First-principles data

* Ti2CrRuN4 [P-6m2]: PBEsol conventional cell volume 72.79 Å³, number of atoms in the cell 8
* VRuSi [F-43m]: rSCAN unit cell volume 183.6 Å³, number of atoms in the cell 12, volume per atom 15.30 Å³